Q: What does a constant relaxation time in r²SCAN give for LiBiTe2 (R-3m) (temperature: 300, doping: 19)?
A: The Seebeck coefficient with 10¹⁹ electrons per cm³ at 300 K from the bands alone is -321 μV/K and the Seebeck coefficient with 10¹⁹ holes per cm³ at 300 K from the bands alone is 392 μV/K.